r2SCAN predicts that tetragonal Mn4 Si2 Zr1 [P4$_2$/mnm, no. 136] has a density of states at the Fermi level of 0.49 per eV per atom.
PBEsol predicts that cubic As1 Li3 O4 [P$\bar{4}$3n, no. 218] has an average electron effective mass of 0.57 mₑ.
LDA gives cubic ordered Ta$_{0.25}$Nb$_{0.75}$C [Pm$\bar{3}$m, no. 221] an average DOS within approximately ±0.4 eV of the Fermi level of 0.359 states/eV per atom.
PBEsol predicts that orthorhombic Cs4 Mg2 Si1 Sn1 [Amm2, no. 38] has a calculated bandgap of 0.31 eV.
r2SCAN shifted to the HSE06 gap gives hexagonal Cr1 N2 [P$\bar{6}$m2, no. 187] a calculated optical absorption onset relative to E$_g$ of 0.45 eV, an absorption threshold for vertical transitions at α = 10 μm⁻¹ of 1.51 eV, an optical absorption coefficient for vertical transitions at a wavelength of 589 nm of 28 per μm and an ideal solar cell efficiency η (thickness L = 0.5 μm, direct absorption) of 11.4 %.
r2SCAN gives tetragonal Au2 Ba1 Ge1 Sn1 [P4/nmm, no. 129] a formation enthalpy of -0.58 eV per atom.
DD-RSH-CAM gives Mg on Sc's site in zircon-type ScPO4 [I41/amd] (remark: further charges may be stable) an acceptor ionization energy (-1/0) of 1.49 eV and a (-1/0) thermodynamic transition level below the conduction band edge of 7.38 eV.
r2SCAN predicts that TiCuAuZn [F-43m] has a D(E$_F$) with spin-orbit interaction of 0.49 per eV per atom.